Simulation summary

According to DFT-PBEsol, hexagonal ordered ScIn₀.₅Al₀.₅O₃ (space group P6̄m2, no. 187) has a unit cell volume (10 atoms) of 116.3 Å³.

At the DFT-r2SCAN level, MgCd4O5 (space group C2/m) shows a unit-cell volume of 246.6 Å³ and a number of atoms in the cell of 20.

At the MACE-MPA-0 (machine-learned potential) level, orthorhombic ZrCoZn (space group Cmcm, no. 63) shows a unit-cell volume (12 atoms) of 185.7 Å³.

At the DFT-r2SCAN level, SrZnBeO3 (space group Cc) shows a cell volume (24 atoms) of 281.0 Å³.

According to DFT-PBE, monoclinic LiGaSTe (space group Pm, no. 6) (remark: doubtful: the cell's symmetry or starting geometry may have kept it from a lower structure) has a cell volume (8 atoms) of 206.1 Å³ and a volume per atom of 25.77 Å³.

According to r2SCAN+D4, rhombohedral Pt₅Te₆ (space group R3̄m, no. 166) has a cell volume V (hexagonal axes) of 1554 Å³ and a number of atoms in the cell of 66.

At the MACE-MPA-0 (machine-learned potential) level, alpha-Al₂O₃ shows a cell volume (hexagonal axes) of 262.1 Å³, a number of formula units Z of 6 and a volume per atom of 8.737 Å³.

According to DFT (LDA), tetragonal AgCuTl₂Se₄ (space group I4̄2m, no. 121) has a conventional cell volume (Z = 2) of 418.9 Å³.

At the PET-MAD-S 1.6 (machine-learned potential) level, trigonal ordered LiSr₀.₅Ca₀.₅As (space group P3̄m1, no. 164) shows a cell volume of 133.1 Å³ and a number of atoms in the cell of 6.

At the DFT-r2SCAN level, orthorhombic Nb₅Ge (space group Cmmm, no. 65) shows a unit-cell volume of 209.6 Å³ and a number of formula units Z of 2.

At the SevenNet-l3i5 (machine-learned potential) level, Mg3Al2S5Se (space group R3) shows a unit cell volume (hexagonal axes) of 794.7 Å³, a number of atoms in the cell of 33 and a volume per atom of 24.08 Å³.

According to r2SCAN+U+rVV10, cubic KPdCrF₆ (space group F4̄3m, no. 216) has a unit cell volume of 532.4 Å³ and a number of formula units Z of 4.

At the r2SCAN+rVV10 level, hexagonal BN shows a conventional cell volume (4 atoms) of 35.64 Å³ and a volume per atom of 8.910 Å³.

According to EAM (force field), tetragonal PtTi (space group P4/mmm, no. 123) has a cell volume V of 32.21 Å³ and a number of atoms in the cell of 2.

According to r2SCAN+rVV10, orthorhombic Sc₂AlN₃ (space group Immm, no. 71) has a unit-cell volume (12 atoms) of 125.2 Å³ and a volume per atom of 10.43 Å³.

According to r2SCAN+rVV10, triclinic Sc₃Zr₃Si₂P₄S₂₄Cl (space group P1, no. 1) has a unit cell volume (37 atoms) of 852.9 Å³.